BaSrCu2O8 in P1 by DFT (PBEsol) (remark: doubtful: it relaxed to a cell whose proportions differ from the given one's by over 8%) → electron effective mass 1.67 m_0
Ba3As2S8 in P-3m1, +1.5% biaxial strain in the (0001) plane by hybrid DFT (HSE06) → electron effective mass 0.43 m_0
C6H2Cl3NO2 in P-1 by r2SCAN+rVV10 → electron effective mass 23.00 m_0
K3SnF7 in Cm by DFT (r2SCAN) → electron effective mass 0.73 m_0